According to DFT-PBEsol, a (211) slab of antiperovskite InLa3N [No. 221] has an electron work function of 2.57 eV. According to r2SCAN+rVV10, a (001) slab of CrTeBr [No. 59] has an electron work function of 5.83 eV. According to MS-PBEl, the (110) surface of MgWRh2 [P4/mmm] (4.0 Å film) has an electron work function of 4.41 eV. According to DFT (r2SCAN), the (001) surface of Zr2Co3Ge4 [Cmce] (no spin) has an electron work function of 4.15 eV. At the DFT (r2SCAN) level, a (110) slab of A15 SnMo3 [No. 223] shows an electron work function of 4.52 eV. At the DFT (r2SCAN) level, a (11-20)-oriented slab of MgScIr2Ga2 intermetallic (ca. 9 Å thick, outermost gallium exchanged for indium) shows an electron work function of 4.25 eV. At the DFT (r2SCAN) level, the (100) surface of YTi2Ga2 [I4/mmm] (8.0 Å film) shows an electron work function of 3.71 eV. According to DFT (r2SCAN), a (010) slab of Ag2Au5 intermetallic [No. 15] has an electron work function of 4.94 eV. According to DFT (r2SCAN), a (116) slab of LuY2Au6 intermetallic [No. 139] has an electron work function of 3.32 eV. At the hybrid DFT (HSE06) level, the (110) surface of Zr3In2Al [P4/mmm] (6.5 Å film) shows an electron work function of 3.90 eV. According to r2SCAN+rVV10, a (11-2) slab of Ag2Te2Se [No. 166] has an electron work function of 4.75 eV. According to DFT (r2SCAN), the (112) surface of ScC [Pnma] has an electron work function of 3.51 eV. According to r2SCAN+rVV10, the (101) surface of Cu2AuGaTe4 [I-42m] (ending in half a plane of Au over Te) has an electron work function of 5.17 eV. According to DFT (r2SCAN), a (001) slab of Sr2IrSi3 (strontium iridium silicide) [No. 69] (terminated by a half-occupied layer of Sr over 2 Si) has an electron work function of 2.49 eV. At the DFT (r2SCAN) level, a (111) slab of BaPtSi (barium platinum silicide) [No. 198] (terminated by a half-occupied layer of Ba over Pt) shows an electron work function of 3.32 eV. Experimentally, TaSi2 (P6222) has a work function of 4.71 eV (298 K). At the DFT (r2SCAN) level, a (103) slab of TaSi2 (tantalum silicide) [No. 139] shows an electron work function of 4.37 eV. At the DFT (r2SCAN) level, a (10-1) slab of Pt3Si (platinum silicide) [No. 12] shows an electron work function of 5.17 eV. According to DFT (r2SCAN), a (001) slab of La8CoRuRh2 intermetallic [No. 10] (terminated by a half-occupied layer of Rh over 2 La) has an electron work function of 3.13 eV. According to DFT (r2SCAN), a (101) slab of BaAg2Ge2 (barium silver germanide) [No. 139] (terminated by a half-occupied layer of Ba over Ag) has an electron work function of 2.35 eV. According to DFT (r2SCAN), a (10-14) slab of Ba6Ga5O (barium gallium oxide) [No. 167] (terminated by a half-occupied layer of Ba over Ba and 2 Ga) has an electron work function of 2.37 eV. According to DFT (r2SCAN), a (031) slab of MgCoGa intermetallic [No. 74] has an electron work function of 3.98 eV. At the DFT (r2SCAN) level, a (100) slab of Fe8Si (iron silicide) [No. 139] (10.9 Å thick) (remark: doubtful) shows an electron work function of 3.84 eV. At the DFT (r2SCAN) level, the (010) surface of Tm3Mg2Al [Cmmm] shows an electron work function of 3.84 eV. According to DFT (r2SCAN), a (001) slab of Ca4Ir8As7 (calcium iridium arsenide) [No. 11] (terminated by Ca over Ir) has an electron work function of 3.15 eV.